Simulation summary

r2SCAN run on Ca3InAs2N in Immm finished: electric field gradient (EFG) V_zz at indium nuclei = -15.5 ×10²¹ V/m², In-site field-gradient asymmetry parameter = 0.10, absolute value of the nuclear quadrupole coupling constant of indium = 289 MHz, highest In NQR frequency = 48.1 MHz, electric field gradient (EFG) V_zz at arsenic nuclei = 10.9 ×10²¹ V/m², As-site field-gradient asymmetry parameter = 0.96
r2SCAN run on monoclinic Au3 Ca1 Sb1 in P2_1/c finished: electric field gradient (EFG) V_zz at calcium nuclei = -0.70 ×10²¹ V/m², Ca-site field-gradient asymmetry parameter = 0.77, absolute value of the nuclear quadrupole coupling constant of calcium = 0.694 MHz, highest Ca NQR frequency = 0.139 MHz, electric field gradient (EFG) V_zz at antimony nuclei = -11.2 ×10²¹ V/m², Sb-site field-gradient asymmetry parameter = 0.96
r2SCAN run on orthorhombic Al1 Ge1 Sc1 in Cmcm finished: electric field gradient (EFG) V_zz at scandium nuclei = 0.52 ×10²¹ V/m², Sc-site field-gradient asymmetry parameter = 0.66, absolute value of the nuclear quadrupole coupling constant of scandium = 2.76 MHz, highest Sc NQR frequency = 0.565 MHz, electric field gradient (EFG) V_zz at aluminum nuclei = -1.90 ×10²¹ V/m², Al-site field-gradient asymmetry parameter = 0.29
r2SCAN run on Mg2Rh5PtB2 in P4/mbm finished: electric field gradient (EFG) V_zz at magnesium nuclei = -0.38 ×10²¹ V/m², Mg-site field-gradient asymmetry parameter = 0.90, absolute value of the nuclear quadrupole coupling constant of magnesium = 1.81 MHz, highest Mg NQR frequency = 0.486 MHz, electric field gradient (EFG) V_zz at boron nuclei = 0.53 ×10²¹ V/m², B-site field-gradient asymmetry parameter = 0.57
r²SCAN+rVV10 run on C9H15N3O6S in P-1 finished: electric field gradient (EFG) V_zz at sulfur nuclei = -23.2 ×10²¹ V/m², S-site field-gradient asymmetry parameter = 0.80, absolute value of the nuclear quadrupole coupling constant of sulfur = 39.0 MHz, highest S NQR frequency = 21.5 MHz
r²SCAN+rVV10 run on tetragonal Cs1 Te4 Yb1 in P4/nbm finished: electric field gradient (EFG) V_zz at cesium nuclei = -6.97 ×10²¹ V/m², Cs-site field-gradient asymmetry parameter = 0.00, absolute value of the nuclear quadrupole coupling constant of cesium = 0.578 MHz, highest Cs NQR frequency = 0.124 MHz, electric field gradient (EFG) V_zz at tellurium nuclei = 65.4 ×10²¹ V/m², Te-site field-gradient asymmetry parameter = 0.54
r2SCAN run on monoclinic In2 K3 O6 Sc1 in C2/m finished: electric field gradient (EFG) V_zz at scandium nuclei = 2.67 ×10²¹ V/m², Sc-site field-gradient asymmetry parameter = 0.01, absolute value of the nuclear quadrupole coupling constant of scandium = 14.2 MHz, highest Sc NQR frequency = 3.04 MHz, electric field gradient (EFG) V_zz at indium nuclei = 5.82 ×10²¹ V/m², In-site field-gradient asymmetry parameter = 0.01
r2SCAN run on tetragonal Ag2 Ba4 Zn1 in I4/mmm finished: electric field gradient (EFG) V_zz at zinc nuclei = -0.91 ×10²¹ V/m², Zn-site field-gradient asymmetry parameter = 0.00, absolute value of the nuclear quadrupole coupling constant of zinc = 2.68 MHz, highest Zn NQR frequency = 0.805 MHz
r2SCAN run on monoclinic Ru1 Se1 Sn1 in P2_1/c finished: electric field gradient (EFG) V_zz at selenium nuclei = 4.02 ×10²¹ V/m², Se-site field-gradient asymmetry parameter = 0.94
r²SCAN+U run on NiP4O11 in P21/c finished: electric field gradient (EFG) V_zz at nickel nuclei = -1.51 ×10²¹ V/m², Ni-site field-gradient asymmetry parameter = 0.35, absolute value of the nuclear quadrupole coupling constant of nickel = 5.93 MHz, highest Ni NQR frequency = 3.02 MHz
r2SCAN run on monoclinic Ce2 Cu1 Tc3 in C2/m finished: electric field gradient (EFG) V_zz at copper nuclei = -5.62 ×10²¹ V/m², Cu-site field-gradient asymmetry parameter = 0.49, absolute value of the nuclear quadrupole coupling constant of copper = 29.9 MHz, highest Cu NQR frequency = 15.5 MHz
r2SCAN run on orthorhombic Co1 Mn1 Ni14 in Amm2 finished: electric field gradient (EFG) V_zz at manganese nuclei = 0.44 ×10²¹ V/m², Mn-site field-gradient asymmetry parameter = 0.89, absolute value of the nuclear quadrupole coupling constant of manganese = 3.51 MHz, highest Mn NQR frequency = 0.944 MHz, electric field gradient (EFG) V_zz at cobalt nuclei = -4.74 ×10²¹ V/m², Co-site field-gradient asymmetry parameter = 0.38
r2SCAN run on cubic Ni6 Si2 Zr3 in Im-3m finished: electric field gradient (EFG) V_zz at zirconium nuclei = 1.46 ×10²¹ V/m², Zr-site field-gradient asymmetry parameter = 0.00, absolute value of the nuclear quadrupole coupling constant of zirconium = 6.20 MHz, highest Zr NQR frequency = 1.86 MHz, electric field gradient (EFG) V_zz at nickel nuclei = -1.33 ×10²¹ V/m², Ni-site field-gradient asymmetry parameter = 0.72
r2SCAN run on Ca2GeS4 in Ama2 finished: electric field gradient (EFG) V_zz at germanium nuclei = 1.97 ×10²¹ V/m², Ge-site field-gradient asymmetry parameter = 0.17, absolute value of the nuclear quadrupole coupling constant of germanium = 9.33 MHz, highest Ge NQR frequency = 1.55 MHz
r²SCAN+rVV10 run on orthorhombic Au2 P1 Rb1 S4 in I222 finished: electric field gradient (EFG) V_zz at sulfur nuclei = 17.6 ×10²¹ V/m², S-site field-gradient asymmetry parameter = 0.88, absolute value of the nuclear quadrupole coupling constant of sulfur = 29.6 MHz, highest S NQR frequency = 16.6 MHz
r²SCAN+rVV10 run on cubic Au3 Pr3 Sb4 in I-43d finished: electric field gradient (EFG) V_zz at antimony nuclei = -24.5 ×10²¹ V/m², Sb-site field-gradient asymmetry parameter = 0.00, absolute value of the nuclear quadrupole coupling constant of antimony = 321 MHz, highest Sb NQR frequency = 96.4 MHz
r2SCAN run on tetragonal Al1 Fe2 Mg1 Rh4 in P4/mmm finished: electric field gradient (EFG) V_zz at aluminum nuclei = 0.01 ×10²¹ V/m²
r2SCAN run on AgCd2TeO6 in P1 finished: electric field gradient (EFG) V_zz at silver nuclei = -6.26 ×10²¹ V/m², Ag-site field-gradient asymmetry parameter = 0.37, electric field gradient (EFG) V_zz at tellurium nuclei = -7.63 ×10²¹ V/m², Te-site field-gradient asymmetry parameter = 0.13
r2SCAN run on orthorhombic Au3 Sn1 Y2 in Pmm2 finished: electric field gradient (EFG) V_zz at tin nuclei = 16.6 ×10²¹ V/m², Sn-site field-gradient asymmetry parameter = 0.29
r2SCAN run on MnFeNi14 in P4/mmm finished: electric field gradient (EFG) V_zz at manganese nuclei = -0.42 ×10²¹ V/m², Mn-site field-gradient asymmetry parameter = 0.00, absolute value of the nuclear quadrupole coupling constant of manganese = 3.35 MHz, highest Mn NQR frequency = 1.00 MHz, electric field gradient (EFG) V_zz at iron nuclei = -1.05 ×10²¹ V/m², Fe-site field-gradient asymmetry parameter = 0.00
r2SCAN run on hexagonal Ir1 Ta3 Zr2 in P6_3/mmc finished: electric field gradient (EFG) V_zz at zirconium nuclei = -4.87 ×10²¹ V/m², Zr-site field-gradient asymmetry parameter = 0.00, absolute value of the nuclear quadrupole coupling constant of zirconium = 20.7 MHz, highest Zr NQR frequency = 6.21 MHz, electric field gradient (EFG) V_zz at tantalum nuclei = 9.27 ×10²¹ V/m²
r2SCAN run on V4W in R-3m finished: electric field gradient (EFG) V_zz at tungsten nuclei = -3.63 ×10²¹ V/m², W-site field-gradient asymmetry parameter = 0.00
r²SCAN+rVV10 run on triclinic C9H6Br3N in P-1 finished: electric field gradient (EFG) V_zz at nitrogen nuclei = -7.20 ×10²¹ V/m², N-site field-gradient asymmetry parameter = 0.09, absolute value of the nuclear quadrupole coupling constant of nitrogen = 3.56 MHz, highest N NQR frequency = 2.75 MHz
r2SCAN run on orthorhombic Ag1 F3 K1 in Pnma finished: electric field gradient (EFG) V_zz at potassium nuclei = -1.03 ×10²¹ V/m², K-site field-gradient asymmetry parameter = 0.94, absolute value of the nuclear quadrupole coupling constant of potassium = 1.50 MHz, highest K NQR frequency = 0.852 MHz, electric field gradient (EFG) V_zz at silver nuclei = -12.6 ×10²¹ V/m², Ag-site field-gradient asymmetry parameter = 0.03